DFT results

hexagonal NbTaN2 (P-62m, no. 189) was studied in PET-OMAD-S (machine-learned potential), where its lowest zone-center optical phonon frequency (negative if imaginary) equals 155.8 1/cm.

orthorhombic In3PtLa4 (Pmm2, no. 25) (lattice fixed to that of La4NiIn3) was studied in MACE-MPA-0 (machine-learned potential), where its lowest zone-center optical phonon frequency (negative if imaginary) equals 17.31 1/cm.

Within MACE-MPA-0+D3(BJ) (machine-learned potential), trigonal SnGeTiO6 (P312, no. 149) (lattice fixed to that of SnGeSiO6) is found to have a lowest zone-center optical phonon frequency (negative if imaginary) of 134.7 1/cm.

Within Stillinger-Weber (force field), orthorhombic Hg3SSe2 (Cmc2_1, no. 36) is found to have a lowest zone-center optical phonon frequency (negative if imaginary) of 48.13 1/cm.